Computed values

With r2SCAN, we obtain for Sc3Mg3In2 (Pmmm) an electronic density of states at the Fermi level N(E<sub>F</sub>) of 0.63 per eV per atom. With PBEsol, we obtain for CsRbSr<sub>2</sub>As<sub>2</sub> (P4mm) an elastic modulus C<sub>13</sub> of 13.89 GPa, an elastic modulus C<sub>33</sub> of 33.23 GPa, an elastic modulus C<sub>44</sub> of 2.90 GPa, a VRH Poisson's ratio of 0.332, a longitudinal sound speed in the polycrystalline material of 2.726 km s⁻¹ and a transverse wave speed c<sub>T</sub> in a polycrystalline solid of 1.368 km s⁻¹. Calculations on CsTl2CeCl6 (P21/c) with r2SCAN+U yield a total magnetic moment per atom of 0.10 μB/atom. Calculations on Pd<sub>2</sub>SiGeS<sub>8</sub> (P-1) with LDA yield a formation energy per atom of -0.52 eV/atom. Calculations on WMo<sub>2</sub>Se<sub>6</sub> (P-6m2) (under biaxial strain of +3% in the (0001) plane) with HSE06+D3 yield a m<sub>e</sub>* of 0.56 m0. With r2SCAN, we obtain for Sc6As5Se (C2/m) an intraband plasma energy at the r2SCAN level of 3.37 eV, a 300 K resistivity of 8-nm-wide square nanowires calculated with the r²SCAN functional of 55.0 micro-ohm cm, a phonon-limited resistivity at 77 K from the Ziman formula (r2SCAN) of 1.58 micro-ohm cm, a Drude mean free time of electrons at room temperature from the r2SCAN functional of 26.6 fs, a temperature coefficient of the phonon-limited resistivity at room temperature in r2SCAN of 0.390 % per K and a resistivity anisotropy ρ<sub>max</sub>/ρ<sub>min</sub> (r2SCAN) of 1.03. Calculations on a neutral C vacancy in LaC6N9 (Cmcm) (site 16h at 0.14 0.36 0.55, C-rich) with r2SCAN yield a change in total magnetization of 0.0 μ_B. With Boltzmann equation in PET-MAD, on a structure that the potential relaxed and DFT didn't, we obtain for PbGaAlO4 (Cc) (temperature: 300) an orientationally averaged κ<sub>ph</sub> at room temperature from the BTE with MLIP force constants of 1.22 W/m·K, a phonon thermal conductivity in the direction of highest conductivity at room temperature from Boltzmann transport calculations with an ML potential of 1.43 W/m·K, a lattice contribution to the thermal conductivity at room temperature, minimized over direction (Boltzmann equation, ML interatomic potential) of 0.99 W/m·K, a ratio of maximum to minimum directional lattice thermal conductivity at room temperature from the Boltzmann transport equation with a machine learning interatomic potential of 1.44, a MLIP-BTE average κ<sub>lat</sub> at room temperature with no isotope scattering of 1.22 W/m·K and a mean relative phonon linewidth at room temperature (BTE, machine-learning potential) of 4.94 %. With PBEsol, we obtain for La<sub>3</sub>GeS<sub>2</sub> (P-3m1) a calculated energy band gap of 0.00 eV. Calculations on NaTbS2 (R-3m) (at 300 K) with r2SCAN yield a median mean free path of heat-carrying phonons of 20 nm, a κ-weighted median phonon speed of 2.3 km s⁻¹ and a median heat-carrier lifetime of 8.6 ps. With r2SCAN, we obtain for Y2PtSi2 (C2/m) a NN Pt–Si separation of 2.47 Å, a nearest-neighbour Si–Si distance of 2.47 Å and a NN Y–Si separation of 2.98 Å. Calculations on Al2BP2As (P3m1) with r2SCAN yield a formation energy per atom of -0.40 eV/atom.